Computed values

Calculations on the (010) facet of Al3As2Sb (Pmn2_1) (12.4 Å thick layer) with r2SCAN+rVV10 yield a calculated smallest direct gap of 1.467 eV.

With PBEsol, we obtain for rhombohedral LaGaO3 (under 5 GPa pressure) a calculated smallest direct gap of 4.126 eV. When LaGaO3 (orthorhombic perovskite, Pnma) at ambient pressure is measured, the band gap is 4.4 eV.

With DD-RSH-CAM, we obtain for Fr2Na6Te3Se (Fmm2) a calculated smallest direct gap of 3.089 eV.

Calculations on KAlO2 (P6_3/mmc) with HSE06 yield a calculated smallest direct gap of 6.403 eV.

Calculations on ZrSn2O6 (P-31m) with evGW0@PBEsol yield a calculated smallest direct gap of 5.046 eV.

Calculations on KNaPH (P3m1) with HSE06 yield a calculated smallest direct gap of 2.173 eV and a hole mass (harmonic mean over directions) of 0.976 m_e.

With HSE06, we obtain for Rb2K2BeAsP (R3m) (-3% uniaxial strain along [11-20], other dimensions held) a calculated smallest direct gap of 1.648 eV.

With WC, we obtain for TlSnSbBr6 (P312) (biaxially strained by -3.6% in the (0001) plane, cell otherwise fixed) a calculated smallest direct gap of 1.751 eV.

With GW (G₀W₀@HSE06), we obtain for CaCu2GeS4 (I222) a calculated smallest direct gap of 2.596 eV.

Calculations on Ca4ZnTe5 (R-3m) with HSE06 yield a calculated smallest direct gap of 2.170 eV.

Calculations on Ba2Zn2PAsO (Cm) with HSE06 yield a calculated smallest direct gap of 1.599 eV.

Calculations on CH7P7O4 (Pc) ((100)-plane biaxial strain: -1%) with HISS yield a calculated smallest direct gap of 2.714 eV.

With HSE06, we obtain for double perovskite Sr2AlTaO6 (Fm-3m) (+2.4% uniaxial strain along [001], other dimensions held) a calculated smallest direct gap of 5.162 eV, an energy relative to the unstrained cell of 6.123 meV/atom and a uniaxial stress, positive in tension of 6.607 GPa.

With LAK, we obtain for TiGe2SiO8 (Cmmm) (cell parameters taken from SnGe2SiO8) a calculated smallest direct gap of 2.252 eV.

With HSE06+D3(BJ), we obtain for NSe2O (P-1) (at 0.5 GPa) a calculated smallest direct gap of 2.053 eV.

With r2SCAN, we obtain for AgScGeS4 (I-4) a calculated smallest direct gap of 1.963 eV.

With PBEsol, we obtain for NaAg2AlCl6 (R3) ((10-10)-plane biaxial strain: +1.6%) a calculated smallest direct gap of 2.474 eV.

Calculations on Cd6S3SeTe2 (P3m1) with GW (G₀W₀@r2SCAN) yield a calculated smallest direct gap of 0.772 eV.

With DD-r2SCANH, we obtain for Mg5CdO6 (P4/mmm) a calculated smallest direct gap of 5.953 eV.

Calculations on Rb2GeClBr5 (I4mm) with PBEsol yield a calculated smallest direct gap of 0.681 eV.

With LC-ωPBE, we obtain for Y3Ta2N5O2 (I4/mmm) a calculated smallest direct gap of 6.699 eV.

Calculations on SeICl (P1) with DD-RSH-CAM yield a calculated smallest direct gap of 2.438 eV.

With HSE06, we obtain for Ca3Nb2O8 (C2/m) a calculated smallest direct gap of 5.972 eV.

With HSE06, we obtain for MgZn4Se5 (I-4m2) (-4.5% biaxial strain in the (001) plane) a calculated smallest direct gap of 2.619 eV.